DFT results

Calculations on tetragonal Zn2Cu4TiMg (space group P4/mmm, no. 123) with r2SCAN yield a Ti 3d orbital occupancy per atom of 3.2, a titanium 3d band centre (filled states only, Fermi level at zero) of -1.90 eV, a Cu 3d orbital occupancy per atom of 9.8, a copper 3d band centre (filled states only, Fermi level at zero) of -3.40 eV, a Zn 3d orbital occupancy per atom of 10 and a zinc 3d band centre (filled states only, Fermi level at zero) of -7.38 eV.
With MACE-MPA-0 (machine-learned potential), we obtain for rhombohedral TiLaAs2 (space group R-3m, no. 166) a G_VRH of 45.46 GPa, a Hill-averaged Young's modulus of 115.3 GPa, an elastic constant C11 of 135.9 GPa, an elastic constant C12 of 41.74 GPa, an elastic constant C13 of 65.28 GPa and an elastic constant C33 of 130.9 GPa.